Simulation summary

We ran r²SCAN on BaCeNi₂P₂ (space group #164) and found that its net moment is 0.0 μB/atom.
We ran r²SCAN on Al₅CoLi (space group #123) and found that its net moment is 0.0 μB/atom.